DFT results

Q: What does BEEF-vdW give for Al2AgAsSe2 in I-4m2?
A: The unit cell volume is 302.3 Å³ and the number of formula units Z is 2.